DFT results

According to r²SCAN, Li2Cr2TiS6 (C2/m) has a magnetic moment of 0.00 μB/atom.
According to r²SCAN, Sc3Cu8In (P3m1) has a colour CIELAB (L*) of 80, a colour CIELAB (a*) of 2, a colour CIELAB (b*) of 3 and a colour CIELAB (C*) of 4.
According to r²SCAN shifted to the HSE06 gap, MgB$_{2}$S$_{4}$ (P2$_{1}$/c, #14) has an onset of direct absorption at 1 per μm of 4.33 eV, a computed onset above band gap of 0.30 eV, an onset of direct absorption at 10 per μm of 4.95 eV, a direct absorption at 589 nm of 0.00 per μm and an efficiency of an ideal solar cell 0.5 μm thick by direct absorption of 0.0 %.
At the r²SCAN level, GdVO4 (I41/amd) shows a quadrupole coupling size (V) of 5.15 MHz, a highest NQR line (V) of 1.10 MHz, a field gradient Vzz (O) of 1.95 ×10²¹ V/m², a field gradient's asymmetry (O) of 0.72, a quadrupole coupling size (O) of 1.21 MHz and a highest NQR line (O) of 0.334 MHz.